DFT results

Crystal & Space group & Method & Result \\
\hline
LiB4 & #141 & r²SCAN & unit cell volume 335.2 Å³; number of formula units Z 8 \\
Zr4TiZn & #65 & PBEsol & unit cell volume (12 atoms) 236.9 Å³ \\
CdAs2O6 & P-31m & r2SCAN+rVV10 & cell volume (9 atoms) 98.64 Å³ \\
Y2Ni2Sn & #71 & AM05 & cell volume V 193.1 Å³; number of atoms in the cell 10; volume per atom 19.31 Å³ \\